Simulation summary

We ran r2SCAN+rVV10 on Sr4SiAs4 [P-43n, no. 218] and found that its splitting of the top two valence bands is 0.00 eV.

When C4H2F2N2O3 [P212121, no. 19] is calculated with r2SCAN+rVV10, the splitting of the top two valence bands is 0.00 eV.

We ran r2SCAN+rVV10 on La2Se3 (lanthanum sesquiselenide) [P-3m1, no. 164] and found that its splitting of the top two valence bands is 0.60 eV.

We ran r2SCAN+rVV10 on RaAcAgS3 [C2/m, no. 12] and found that its splitting of the top two valence bands is 0.15 eV.

We ran r2SCAN+U+rVV10 on TiGeO3 [I4/m, no. 87] and found that its splitting of the top two valence bands is 0.65 eV.

We ran r2SCAN+rVV10 on RbLaZnBr6 [P-31c, no. 163] and found that its splitting of the top two valence bands is 0.00 eV.

When SrNb3O7N [Cm] is calculated with r2SCAN, the splitting of the top two valence bands is 0.75 eV.

When C14H16N4O3 [P-1, no. 2] is calculated with r2SCAN+rVV10, the splitting of the top two valence bands is 0.01 eV.

We ran r2SCAN+rVV10 on Cs2RbLuCl6 [Fm-3m, no. 225] and found that its splitting of the top two valence bands is 0.00 eV.

We ran r2SCAN+rVV10 on Rb2PbP2S6 [R-3m, no. 166] and found that its splitting of the top two valence bands is 0.03 eV.

We ran r2SCAN on Sr2PdTiO6 [P21/c, no. 14] and found that its splitting of the top two valence bands is 0.00 eV.

We ran r2SCAN+rVV10 on Tl3In2Br5 [C2/m] and found that its splitting of the top two valence bands is 0.89 eV.